Compound; Space group; System; Theory; Result
CrHPO3·2H2O; #19; -; r2SCAN+U; "linear pressure coefficient of E_g -24.6 meV/GPa; calculated dE_g/d ln V 1.16 eV; calculated V(∂E_g^dir/∂V) 1.13 eV; volume scaling exponent of the magnetic moment 0.05; B 46.9 GPa"
Cu3SiSe2S2; #5; -; r²SCAN; "abs(C_Q) for S 16.0 MHz; frequency of the uppermost S NQR line 8.01 MHz"
La3Mg3Pd2In; #189; -; r²SCAN; "5d-projected electron count per La site in the occupied bands 2.3; La 5d-band center vs. E_F (occupied states) -1.85 eV; 4f-projected electron count per La site in the occupied bands 0.2; La 4f-band center vs. E_F (occupied states) -1.52 eV; 4d-projected electron count per Pd site in the occupied bands 9.3; Pd 4d-band center vs. E_F (occupied states) -3.23 eV"
BaFe2(P2O7)2; P-1; at 600 K; r2SCAN+U; "median mean free path of heat carriers 6.1 nm; median speed of heat-carrying phonons 2.7 km/s; κ-weighted median phonon relaxation time 2.6 ps"